[r2SCAN with HSE06 band edges] crystalline AgCu gate on amorphous HfO2 (remark: a learned potential made the glass; doubtful): Schottky barrier height for holes = 3.719 eV
[DFT (r2SCAN)] CdSbO2I (P2_1/m, #11): electron mass 19° off the [101] direction = 0.29 m_e, electron mass 13° off the [10−1] direction = 0.78 m_e, electron effective mass along the b axis = 0.90 m_e
[DFT (PBEsol)] Ir3NiGa2 (P-3m1): formation enthalpy = -0.26 eV/atom
[hybrid DFT (HSE06)] thulium bismuth oxide (TmBiO3) (R3c, #161): formation enthalpy = -2.42 eV/atom
[WC] scandium germanide (ScGe) (C2/c, #15), point defect Sn_Ge, 1 out of 14: DOS within ~0.4 eV of E_F = 0.527 states/eV per atom
[DFT (r2SCAN)] magnesium rhodium antimonide (Mg5Rh6Sb) (Immm, #71): ε′(633 nm) = -4.5, ε_2 at 633 nm = 17
[DFT (r2SCAN)] MgTi2(PO4)3 (R-3c): formation enthalpy = -2.81 eV/atom
[DFT (r2SCAN)] scandium hafnium nitride (ScHfN2) (P4/mmm, #123): density of states at the Fermi level with spin-orbit coupling = 0.21 per eV per atom, E_coh (SOC) = 7.01 eV/atom